| crystal | symmetry | method | volume [A^3/atom] |
|---|---|---|---|
| AgRhS2 | No. 164 | r2SCAN meta-GGA | 17 |